DFT results

At the r²SCAN+U level, Cl4K2Ti (Pbam) shows a unit cell volume (14 atoms) of 387.7 Å³ and a volume per atom of 27.69 Å³.

According to r2SCAN, ScYZr (I4mm) has a cell volume of 160.5 Å³ and a number of formula units Z of 2.